{"formula": "amorphous Hf53Sr30Sc17 oxide", "xc": "r2SCAN+rVV10", "remark": "a learned potential made the glass; this method failed its lab check; its conductivities tend to be low", "harmonic Allen-Feldman heat conductivity at 300 K [W m-1 K-1]": 0.720, "Dth at 300 K [mm²/s]": 0.309}
{"formula": "a-TiAlOx (Ti:Al = 71:29)", "xc": "r2SCAN+rVV10", "remark": "a learned potential made the glass; this method failed its lab check; its conductivities tend to be low", "harmonic Allen-Feldman heat conductivity at 300 K [W m-1 K-1]": 1.25, "Dth at 300 K [mm²/s]": 0.482}
{"formula": "a-InSiAlOx (In:Si:Al = 68:26:6)", "xc": "r2SCAN+rVV10", "remark": "a learned potential made the glass; this method failed its lab check; its conductivities tend to be low", "harmonic Allen-Feldman heat conductivity at 300 K [W m-1 K-1]": 0.665, "Dth at 300 K [mm²/s]": 0.287}
{"formula": "a-Al-Si-O-N (cation ratio Al:Si = 90:10, N/(N+O) = 0.27)", "xc": "r2SCAN+rVV10", "remark": "a learned potential made the glass; this method failed its lab check; its conductivities tend to be low", "harmonic Allen-Feldman heat conductivity at 300 K [W m-1 K-1]": 1.48, "Dth at 300 K [mm²/s]": 0.624}
{"formula": "a-Ge–Sb–Te–Se (10 at.% Ge, 11 at.% Sb, 12 at.% Te and 67 at.% Se)", "xc": "r2SCAN+rVV10", "remark": "a learned potential made the glass; this method failed its lab check; its conductivities tend to be low", "harmonic Allen-Feldman heat conductivity at 300 K [W m-1 K-1]": 0.138, "Dth at 300 K [mm²/s]": 0.109}
{"formula": "amorphous zinc tin indium oxide (Zn0.58Sn0.26In0.16O1.34)", "xc": "r2SCAN+rVV10", "remark": "a learned potential made the glass; this method failed its lab check; its conductivities tend to be low", "harmonic Allen-Feldman heat conductivity at 300 K [W m-1 K-1]": 0.786, "Dth at 300 K [mm²/s]": 0.302}
{"formula": "a-SnGaMgOx (Sn:Ga:Mg = 52:29:19)", "xc": "r2SCAN+rVV10", "remark": "a learned potential made the glass; this method failed its lab check; its conductivities tend to be low", "harmonic Allen-Feldman heat conductivity at 300 K [W m-1 K-1]": 0.843, "Dth at 300 K [mm²/s]": 0.333}
{"formula": "a-Sn-Ga-In-O (cation ratio Sn:Ga:In = 79:13:8)", "xc": "r2SCAN+rVV10", "remark": "a learned potential made the glass; this method failed its lab check; its conductivities tend to be low", "harmonic Allen-Feldman heat conductivity at 300 K [W m-1 K-1]": 0.847, "Dth at 300 K [mm²/s]": 0.340}
{"formula": "a-HfAlZrOx (Hf:Al:Zr = 48:40:12)", "xc": "r2SCAN+rVV10", "remark": "a learned potential made the glass; this method failed its lab check; its conductivities tend to be low", "harmonic Allen-Feldman heat conductivity at 300 K [W m-1 K-1]": 0.908, "Dth at 300 K [mm²/s]": 0.354}
{"formula": "amorphous Si62La38 oxide", "xc": "r2SCAN+rVV10", "remark": "a learned potential made the glass; this method failed its lab check; its conductivities tend to be low", "harmonic Allen-Feldman heat conductivity at 300 K [W m-1 K-1]": 0.626, "Dth at 300 K [mm²/s]": 0.318}
{"formula": "a-LaHfOx (La:Hf = 75:25)", "xc": "r2SCAN+rVV10", "remark": "a learned potential made the glass; this method failed its lab check; its conductivities tend to be low", "harmonic Allen-Feldman heat conductivity at 300 K [W m-1 K-1]": 0.748, "Dth at 300 K [mm²/s]": 0.342}
{"formula": "amorphous Si76Zr24 oxynitride with 25% N", "xc": "r2SCAN+rVV10", "remark": "a learned potential made the glass; this method failed its lab check; its conductivities tend to be low", "harmonic Allen-Feldman heat conductivity at 300 K [W m-1 K-1]": 0.816, "Dth at 300 K [mm²/s]": 0.425}